Computed values

When LaPdAs2 [Cmcm] is calculated with r²SCAN, the unit cell volume is 347.4 Å³ and the number of atoms in the cell is 16.
When Sn2Pt3Pd5Zr8Ge2Si4 [Cm] is calculated with PET-MAD-S 1.6 (machine-learned potential), the unit cell volume is 942.4 Å³, the number of formula units Z is 2 and the volume per atom is 19.63 Å³.
We ran SevenNet-l3i5 (machine-learned potential) on Pt4NiCo3 [P1] and found that its unit cell volume is 107.2 Å³ and its number of formula units Z is 1.
We ran r²SCAN on pyrophanite (MnTiO3) [R-3] and found that its unit cell volume (hexagonal axes) is 322.2 Å³ and its number of atoms in the cell is 30.
When Pt8Sr2P [Amm2] is calculated with r²SCAN, the cell volume is 409.6 Å³ and the number of formula units Z is 2.
When delafossite AgLuO2 is calculated with r²SCAN, the volume of the conventional unit cell (hexagonal axes, Z = 3) is 187.2 Å³.
When Pt4Ru2Ni3 [C2/m] is calculated with r²SCAN, the unit cell volume is 242.6 Å³ and the number of atoms in the cell is 18.
We ran r²SCAN on Hf3N2 [R3m] and found that its unit cell volume (hexagonal axes) is 208.5 Å³ and its number of formula units Z is 3.
When Co2Si2Ge [P-3m1] is calculated with LDA, the unit cell volume is 60.40 Å³ and the number of formula units Z is 1.
When CaTeO3 [Pnma] is calculated with r²SCAN, the unit cell volume is 302.2 Å³ and the number of atoms in the cell is 20.
We ran PBEsol on Co3W2MoV3Ti3 [Imm2] and found that its conventional cell volume (Z = 2) is 319.6 Å³.
We ran optB86b-vdW on Al2MgSi2 [P-3m1] and found that its cell volume is 95.70 Å³ and its number of atoms in the cell is 5.
When Ga2LaSi2 [P-3m1] is calculated with r2SCAN+rVV10, the conventional cell volume is 107.9 Å³, the number of formula units Z is 1 and the volume per atom is 21.59 Å³.
We ran PBE on rock salt BaTe and found that its volume of the conventional unit cell (8 atoms) is 352.6 Å³ and its volume per atom is 44.07 Å³.
When AuNi3Hf4 [Pm] is calculated with HSE06, the volume of the unit cell is 137.2 Å³ and the number of atoms in the cell is 8.
When SnCdAgCuSe4 [C2] is calculated with r²SCAN, the volume of the unit cell is 419.7 Å³ and the number of formula units Z is 2.
When VZr6Br11 [P-1] is calculated with r2SCAN+rVV10, the volume of the conventional unit cell is 1042 Å³, the number of atoms in the cell is 36 and the volume per atom is 28.95 Å³.
We ran r2SCAN+U on CuCoScF7 [P21/c] and found that its cell volume V is 489.2 Å³, its number of formula units Z is 4 and its volume per atom is 12.23 Å³.
We ran r²SCAN on SnPd3Sb [Cm] and found that its cell volume V (10 atoms) is 191.2 Å³.
We ran PBEsol on Al2GaAs3 [P3m1] and found that its unit cell volume (6 atoms) is 137.9 Å³.
We ran r²SCAN on Zn3Mg2SeTe4 [R3m] and found that its volume of the unit cell (hexagonal axes) is 872.9 Å³ and its number of formula units Z is 3.
When In3CuTe5 [C2] is calculated with r2SCAN+rVV10, the volume of the unit cell (Z = 4) is 1188 Å³.
We ran HSE06 on Ba3GaO4F [I4/mcm] and found that its unit-cell volume (36 atoms) is 612.7 Å³ and its volume per atom is 17.02 Å³.
When In6Al2N7P [Cm] is calculated with PET-OMat-S (machine-learned potential), the conventional cell volume is 503.0 Å³ and the number of formula units Z is 2.